Calculated properties

As1 Nd3 Se2 (space group Immm, orthorhombic), temperature: 1200
functional: PET-OMat, by classical dynamics
mean linear thermal expansion coefficient from 300 to 1200 K by molecular dynamics with a universal interatomic potential: 14.0 10⁻⁶/K